Calculations on AgNi<sub>2</sub>Y<sub>6</sub> [No. 71] with r2SCAN meta-GGA yield an E<sub>form</sub> of -0.24 eV atom⁻¹. Calculations on SrLiAs [No. 62] (for T = 600 K) with r2SCAN meta-GGA yield a lattice thermal conductivity along the a axis within a single 100 nm grain of 0.99 W/(m K), a κ<sub>L</sub> along b in a single 100 nm grain of 1.4 W/(m K) and a phonon thermal conductivity in the c direction inside one 100 nm grain of 0.86 W/(m K). With r2SCAN+U, we obtain for HgFe2O4 [Fd-3m] a largest atom-resolved magnetic moment of 4.01 Bohr magnetons, a spontaneous magnetization of 0.00 T and an energy of the lowest non-ferromagnetic order relative to the ferromagnetic state of -29 meV per magnetic atom. With r2SCAN meta-GGA, we obtain for 99Ru Mössbauer spectroscopy of OsRu<sub>2</sub>Ba<sub>3</sub>O<sub>9</sub> [No. 166] an isomer shift at Ru nuclei with respect to a metallic Ru absorber of -0.43 mm/s, a nuclear quadrupole coupling constant of ruthenium of 0.15 mm/s, a Ru-site V<sub>zz</sub> of 1.90 ×10²¹ V/m² and an EFG asymmetry parameter η at the Ru site of 0.00. Calculations on AlMoTiHf [No. 99] with r2SCAN meta-GGA yield a Hf-site V<sub>zz</sub> of 2.09 ×10²¹ V/m², an EFG asymmetry parameter η at the Hf site of 0.00, an absolute value of the nuclear quadrupole coupling constant of hafnium of 170 MHz, a highest nuclear quadrupole resonance frequency of hafnium of 36.5 MHz, a Ti-site V<sub>zz</sub> of 0.69 ×10²¹ V/m² and an EFG asymmetry parameter η at the Ti site of 0.00. With r2SCAN meta-GGA, we obtain for Al<sub>2</sub>ZnCu<sub>4</sub>Ti [No. 141] a per-atom electron population of the occupied Ti(3d) states of 3.1, a centre of gravity of the occupied Ti 3d states with respect to the Fermi energy of -2.03 eV, a per-atom electron population of the occupied Cu(3d) states of 9.7, a centre of gravity of the occupied Cu 3d states with respect to the Fermi energy of -3.89 eV, a per-atom electron population of the occupied Zn(3d) states of 10 and a centre of gravity of the occupied Zn 3d states with respect to the Fermi energy of -8.05 eV. Calculations on the D019 Ti<sub>3</sub>Al(10-10)/orthorhombic As<sub>2</sub>SO<sub>6</sub>(001) interface with r2SCAN+rVV10 yield a closest atomic contact across the interface of 1.92 Å and an interface dipole potential step ΔV of -2.00 eV. Calculations on Au<sub>2</sub>BaGeS<sub>4</sub> [No. 23] (for T = 600 K) with r2SCAN+rVV10 yield a lattice thermal conductivity along the a axis within a single 100 nm grain of 1.0 W/(m K), a κ<sub>L</sub> along b in a single 100 nm grain of 0.33 W/(m K) and a phonon thermal conductivity in the c direction inside one 100 nm grain of 0.53 W/(m K). With r2SCAN meta-GGA, we obtain for spinel Cr<sub>2</sub>MnS<sub>4</sub> [No. 227] a √⟨u²⟩ per Cartesian component for Mn at 0 K of 0.046 Å, a √⟨u²⟩ per Cartesian component for Cr at 0 K of 0.041 Å and a √⟨u²⟩ per Cartesian component for S at 0 K of 0.048 Å. With r2SCAN+U, we obtain for Ti<sub>3</sub>YBa<sub>2</sub>O<sub>8</sub> [No. 123] a d<sub>NN</sub>(Ti–O) of 1.94 Å, a d<sub>NN</sub>(Y–O) of 2.47 Å and a d<sub>NN</sub>(Ba–O) of 2.79 Å. With HSE06 hybrid DFT, we obtain for FeSbO<sub>4</sub> [No. 65] a computed direct gap E<sub>g</sub>^dir of 3.23 eV and a computed E<sub>g</sub> (with SOC) of 3.23 eV. Calculations on Pt<sub>14</sub>IrRh [No. 38] with r2SCAN meta-GGA yield a closest Pt–Pt contact distance of 2.75 Å, a d<sub>NN</sub>(Ir–Pt) of 2.76 Å and a d<sub>NN</sub>(Rh–Pt) of 2.76 Å. Calculations on β-USi2 [P6/mmm] with r2SCAN meta-GGA yield a modulus of rigidity of 62.6 GPa, a Young modulus of 156 GPa, a Poisson's ratio ν of 0.25, a density of 8.77 g cm⁻³, an inverse volume compressibility of 101 GPa and a universal anisotropy of 0.69. In the lab, it shows a density of 9.25 g/cm³ (β, hexagonal, X-ray). Calculations on electron transport in Ni<sub>4</sub>TiHf<sub>2</sub>Sb<sub>4</sub> [No. 121] with HSE06 + spin-orbit coupling yield a (PF/τ)_max (300 K) of 12 ×10¹⁰ W/(m K² s), a (PF/τ)_max (600 K) of 37 ×10¹⁰ W/(m K² s) and a (PF/τ)_max (900 K) of 68 ×10¹⁰ W/(m K² s). With r2SCAN+U, we obtain for 4H-MnBaO<sub>3</sub> a √⟨u²⟩ per Cartesian component for Ba at 298 K of 0.078 Å, a √⟨u²⟩ per Cartesian component for Mn at 298 K of 0.055 Å and a √⟨u²⟩ per Cartesian component for O at 298 K of 0.075 Å. With r2SCAN meta-GGA, we obtain for eta-Ni<sub>6</sub>Mo<sub>6</sub>C a computed band-gap energy of 0.00 eV. Calculations on MgFe2Cr3O8 [Cm] with r2SCAN+U yield a hull distance of 11 meV atom⁻¹ and a density of 4.71 g cm⁻³. With r2SCAN meta-GGA, we obtain for BaAgGa [C2/m] a plasma frequency of 2.90 eV, an RMS Fermi velocity of 4.71 ×10⁵ m/s, a ρ·λ of 31.8 ×10⁻¹⁶ Ω m², a minimum plasma frequency of 1.91 eV, a highest plasma frequency ω<sub>p</sub> in any direction of 3.55 eV and a product of resistivity and electron mean free path along the most favourable axis of 21.5 ×10⁻¹⁶ Ω m². With r2SCAN meta-GGA, we obtain for Sn<sub>3</sub>GaCu<sub>4</sub>La<sub>2</sub> [No. 115] a D(E<sub>F</sub>) of 0.38 per eV per atom. Calculations on Zn<sub>2</sub>YSrSi<sub>2</sub> [No. 164] with r2SCAN meta-GGA yield a volume of 21.6 Å³ per atom. Calculations on Mn4ZnAl [Cmmm] with GGA-PBEsol (remark: without LO-TO splitting) yield a maximum zone-center phonon frequency (no LO-TO splitting) of 379 cm^-1. Calculations on the (010) surface of C<sub>5</sub>H<sub>6</sub>O<sub>6</sub>U [No. 14] (terminated by H over H, H, HC (out of H<sub>3</sub>C), O, O (out of CO), half a plane of C, half a plane of C, half a plane of C, C (out of CO), 2 H (out of H<sub>3</sub>C), 2 O and O) with r2SCAN+rVV10 yield an outward relaxation of surface H atoms relative to the slab center of -0.62 Å. Calculations on the Pd<sub>i</sub> defect in PdSO<sub>4</sub> [No. 15] (optimal growth conditions for forming the defect) with r2SCAN with HSE06 band edges yield a formation energy (charge +1, Fermi level at VBM) of 0.26 eV, a formation energy (charge 0, Fermi level at VBM) of 2.10 eV and a formation energy (charge -1, Fermi level at VBM) of 4.42 eV. Calculations on Sn<sub>2</sub>F<sub>3</sub>Br [No. 63] with r2SCAN meta-GGA (remark: without LO-TO splitting) yield a maximum zone-center phonon frequency (no LO-TO splitting) of 418 cm^-1. With r2SCAN shifted to the HSE06 gap, we obtain for farringtonite Mg<sub>3</sub>P<sub>2</sub>O<sub>8</sub> [No. 14] a 589 nm refractive index for polarization 57° off the c-axis of 1.54, a RI at 589 nm (along b) of 1.55 and an index of refraction at 27° to the a-axis for a wavelength of 589 nm of 1.56. In the lab, it shows a refractive index of 1.559 (farringtonite, at 589 nm, greatest principal value). With r2SCAN with HSE06 band edges, we obtain for the v<sub>Ti</sub> defect in ordered Hf<sub>0.5</sub>Ti<sub>0.5</sub>O<sub>2</sub> [No. 2] a number of unpaired spins in charge state +1 of 1, a number of unpaired spins in charge state -1 of 1, a number of unpaired spins in charge state -2 of 0.00 and a number of unpaired spins in charge state -4 of 0.00. Calculations on CoPd6Zn [P4/mmm] with r2SCAN meta-GGA yield a R(450 nm) of 62 %, a R(550 nm) of 65 %, a R(633 nm) of 69 % and a R(650 nm) of 69 %. With r2SCAN meta-GGA, we obtain for Nb<sub>6</sub>LuCsCl<sub>18</sub> [No. 163] a density of states effective mass for electrons of 13 m_e, a 300 K effective density of conduction-band states N<sub>C</sub> of 1.2e+21 cm^-3, an energy distance from the lowest conduction band to the next of 0.00 eV, an effective hole mass of 3.0 m_e, a hole DOS mass m<sub>dh</sub> of 5.4 m_e and a N<sub>V</sub> (300 K) of 3.1e+20 cm^-3. With r2SCAN+rVV10, we obtain for SnMnAg<sub>2</sub>Te<sub>4</sub> [No. 31] a m<sub>e</sub>* of 0.26 m_e. Calculations on MnTaSe4 [C2/m] with r2SCAN+rVV10 yield a d<sub>NN</sub>(Mn–Se) of 2.54 Å and a d<sub>NN</sub>(Ta–Se) of 2.55 Å. With GGA-PBEsol, we obtain for the (101) surface of Cs<sub>2</sub>TeCl<sub>4</sub>Br<sub>2</sub> [No. 139] (12.2 Å thin film) a computed smallest valence-to-conduction band gap at the same k-point of 2.418 eV. Calculations on Ba2Pd3CuSn4 [P-4m2] with r2SCAN meta-GGA yield a d<sub>NN</sub>(Cu–Sn) of 2.68 Å, a d<sub>NN</sub>(Pd–Sn) of 2.68 Å and a d<sub>NN</sub>(Ba–Pd) of 3.56 Å.